Computed values

Q: What does r²SCAN give for Ca2ZnAl2 (C2/m)?
A: The average net Bader charge per Ca atom is 1.33 e, the average net Bader charge per Zn atom is -1.28 e and the average net Bader charge per Al atom is -0.69 e.

Q: What does r²SCAN give for Y2Rh5InB2 (P4/mbm)?
A: The average net Bader charge per Y atom is 1.71 e, the average net Bader charge per Rh atom is -0.69 e, the average net Bader charge per In atom is 0.38 e and the average net Bader charge per B atom is -0.17 e.

Task: estimate the r2SCAN+rVV10 result for Te7O6F30 (P-1).
Answer: average net Bader charge per Te atom 3.78 e, average net Bader charge per O atom -1.18 e and average net Bader charge per F atom -0.65 e

Task: estimate the r2SCAN+rVV10 result for AuGeTe (Pmn21).
Answer: average net Bader charge per Au atom -0.47 e, average net Bader charge per Ge atom 0.54 e and average net Bader charge per Te atom -0.08 e

Task: estimate the r²SCAN result for Th2NpN5 (C2/c).
Answer: average net Bader charge per Th atom 2.48 e, average net Bader charge per Np atom 2.44 e and average net Bader charge per N atom -1.48 e

Task: estimate the r²SCAN result for La2AgSbS5 (Cmc21).
Answer: average net Bader charge per Ag atom 0.39 e, average net Bader charge per La atom 1.94 e, average net Bader charge per Sb atom 1.21 e and average net Bader charge per S atom -1.10 e

Q: What does r²SCAN give for Zr4Ru2Rh (R-3m)?
A: The average net Bader charge per Zr atom is 1.44 e, the average net Bader charge per Ru atom is -2.12 e and the average net Bader charge per Rh atom is -1.52 e.

Q: What does r²SCAN give for Ca3MnGa3Ge2 (P-62m)?
A: The average net Bader charge per Ca atom is 1.33 e, the average net Bader charge per Mn atom is 0.00 e, the average net Bader charge per Ga atom is -0.45 e and the average net Bader charge per Ge atom is -1.33 e.

Q: What does r²SCAN give for Ca2Rh4GaSn3 (P-4m2)?
A: The average net Bader charge per Ca atom is 1.45 e, the average net Bader charge per Rh atom is -0.99 e, the average net Bader charge per Ga atom is 0.27 e and the average net Bader charge per Sn atom is 0.26 e.

Q: What does r²SCAN give for La2AuGa12 (P4/nbm)?
A: The average net Bader charge per La atom is 1.44 e, the average net Bader charge per Au atom is -1.17 e and the average net Bader charge per Ga atom is -0.14 e.

Q: What does r2SCAN+rVV10 give for La3GeBi (Cmcm)?
A: The average net Bader charge per La atom is 1.20 e, the average net Bader charge per Ge atom is -1.94 e and the average net Bader charge per Bi atom is -1.66 e.

Q: What does r2SCAN+U give for LiCu2O2 (Pnma)?
A: The average net Bader charge per Li atom is 0.90 e, the average net Bader charge per Cu atom is 0.79 e and the average net Bader charge per O atom is -1.24 e.

Q: What does r²SCAN give for Sc6C2O (Pnnm)?
A: The average net Bader charge per Sc atom is 1.20 e, the average net Bader charge per C atom is -2.55 e and the average net Bader charge per O atom is -1.57 e.

Q: What does r²SCAN give for Mg17CuAl11 (Cm)?
A: The average net Bader charge per Mg atom is 1.38 e, the average net Bader charge per Cu atom is -2.55 e and the average net Bader charge per Al atom is -1.90 e.

Task: estimate the r2SCAN+U result for NiMn4O8 (C2/m).
Answer: average net Bader charge per Ni atom 1.33 e, average net Bader charge per Mn atom 1.88 e and average net Bader charge per O atom -1.10 e

Task: estimate the r2SCAN+rVV10 result for C7H8N2O (P21).
Answer: average net Bader charge per C atom 0.32 e, average net Bader charge per H atom 0.21 e, average net Bader charge per O atom -1.30 e and average net Bader charge per N atom -1.33 e

Task: estimate the r²SCAN result for Ti2CoB2 (Cmmm).
Answer: average net Bader charge per Ti atom 1.47 e, average net Bader charge per Co atom -0.83 e and average net Bader charge per B atom -1.06 e

Q: What does r²SCAN give for ScZrCS (P-6m2)?
A: The average net Bader charge per Sc atom is 1.72 e, the average net Bader charge per Zr atom is 1.88 e, the average net Bader charge per C atom is -2.19 e and the average net Bader charge per S atom is -1.41 e.

Task: estimate the r²SCAN result for FeNiP (P-62m).
Answer: average net Bader charge per Fe atom 0.70 e, average net Bader charge per Ni atom 0.02 e and average net Bader charge per P atom -0.73 e

Task: estimate the r2SCAN+rVV10 result for Sr2GeSe4 (P21).
Answer: average net Bader charge per Sr atom 1.54 e, average net Bader charge per Ge atom 1.02 e and average net Bader charge per Se atom -1.02 e

Task: estimate the r²SCAN result for YSc3O6 (Ia-3).
Answer: average net Bader charge per Y atom 2.21 e, average net Bader charge per Sc atom 2.09 e and average net Bader charge per O atom -1.42 e

Q: What does r²SCAN give for MnIrZnGa (F-43m)?
A: The average net Bader charge per Mn atom is 0.73 e, the average net Bader charge per Ir atom is -1.40 e, the average net Bader charge per Zn atom is 0.31 e and the average net Bader charge per Ga atom is 0.36 e.

Q: What does r²SCAN give for NbFe4Pt5 (P4/mmm)?
A: The average net Bader charge per Nb atom is 1.15 e, the average net Bader charge per Fe atom is 0.77 e and the average net Bader charge per Pt atom is -0.85 e.

Task: estimate the r²SCAN result for Ga3Sn2 (R-3m).
Answer: average net Bader charge per Ga atom -0.04 e and average net Bader charge per Sn atom 0.06 e

Task: estimate the r²SCAN result for Pt2AgZn3 (P4/mmm).
Answer: average net Bader charge per Pt atom -0.71 e, average net Bader charge per Ag atom -0.22 e and average net Bader charge per Zn atom 0.55 e

Task: estimate the r2SCAN+U result for KUPuBr6 (P-31c).
Answer: average net Bader charge per K atom 0.87 e, average net Bader charge per U atom 2.00 e, average net Bader charge per Pu atom 1.55 e and average net Bader charge per Br atom -0.74 e

Task: estimate the r²SCAN result for La2Rh3AuGe4 (P-4m2).
Answer: average net Bader charge per La atom 1.60 e, average net Bader charge per Rh atom -0.82 e, average net Bader charge per Au atom -0.77 e and average net Bader charge per Ge atom 0.01 e

Q: What does r2SCAN+rVV10 give for C12H14ClN4O7Re (P-1)?
A: The average net Bader charge per Re atom is 1.62 e, the average net Bader charge per C atom is 0.49 e, the average net Bader charge per O atom is -1.12 e, the average net Bader charge per N atom is -1.13 e, the average net Bader charge per H atom is 0.12 e and the average net Bader charge per Cl atom is 3.30 e.

Task: estimate the r2SCAN+rVV10 result for CH3LaO7S (P43).
Answer: average net Bader charge per La atom 2.36 e, average net Bader charge per H atom 0.46 e, average net Bader charge per C atom 1.69 e, average net Bader charge per S atom 4.11 e and average net Bader charge per O atom -1.36 e

Task: estimate the r2SCAN+U+rVV10 result for CuH10As4O16 (P-1).
Answer: average net Bader charge per Cu atom 1.33 e, average net Bader charge per H atom 0.66 e, average net Bader charge per As atom 2.85 e and average net Bader charge per O atom -1.21 e

Task: estimate the r²SCAN result for MnAsSe (Pmn21).
Answer: average net Bader charge per Mn atom 1.03 e, average net Bader charge per As atom -0.32 e and average net Bader charge per Se atom -0.70 e

Q: What does r2SCAN+U+rVV10 give for Na2MnBr2Cl2 (Cmmm)?
A: The average net Bader charge per Na atom is 0.88 e, the average net Bader charge per Mn atom is 1.39 e, the average net Bader charge per Br atom is -0.74 e and the average net Bader charge per Cl atom is -0.83 e.